DFT results

Cu2MgSnS4 (I-42m) by GW (G₀W₀@r2SCAN) -> Z factor at the valence band edge 0.68, QP renormalization factor Z_CBM 0.75
Ga8BiAs7 (F-43m, No. 216) by GW (G₀W₀@HSE06) -> Z factor at the valence band edge 0.78, QP renormalization factor Z_CBM 0.78
Cu2HgSiSeS3 (Cm, No. 8) by GW (G₀W₀@r2SCAN) -> Z factor at the valence band edge 0.70, QP renormalization factor Z_CBM 0.76